Simulation summary

rVV10 run on Mo4ReS9Te (space group Cm) finished: volume of the conventional unit cell (30 atoms) = 582.8 Å³
rVV10 run on CuGeO2 (space group P4/nmm) finished: volume of the conventional unit cell = 116.8 Å³, number of formula units Z = 2
DFT-r2SCAN run on Sr2Cu3O5 (space group Cmmm) finished: volume of the conventional unit cell = 262.8 Å³, number of formula units Z = 2, volume per atom = 13.14 Å³
DFT (LDA) run on In4BiSb2Se (space group #121) finished: volume of the conventional unit cell = 547.2 Å³, number of atoms in the cell = 16
r²SCAN+rVV10 run on LaScSb2 (space group R-3m) finished: volume of the conventional unit cell (hexagonal axes, Z = 3) = 357.0 Å³
PET-OMat-S (machine-learned potential) run on Fe2NiPt5 (space group #139) finished: volume of the conventional unit cell (16 atoms) = 229.2 Å³, volume per atom = 14.33 Å³
DFT-PBEsol run on NbPd2 (space group #139) finished: volume of the conventional unit cell (Z = 2) = 93.44 Å³
MACE-MPA-0 (machine-learned potential) run on Fe3Al2Si (space group #194) finished: volume of the conventional unit cell = 147.3 Å³, number of atoms in the cell = 12, volume per atom = 12.27 Å³